| Formula | Space group | Method | Result |
|---|---|---|---|
| Pu₃PaCs₃Se₈ | R-3m, rhombohedral | r²SCAN+rVV10 | fully spin-polarised energy range at the top of the valence band 1.87 eV; energy of the other spin channel's band edge above the conduction band minimum 0.78 eV |
| Ba₂Ge₂Se₅ | Pnma, orthorhombic | r²SCAN+rVV10 | root-mean-square displacement of Ba along one axis at 0 K 0.042 angstrom; root-mean-square displacement of Ge along one axis at 0 K 0.047 angstrom; root-mean-square displacement of Se along one axis at 0 K 0.047 angstrom |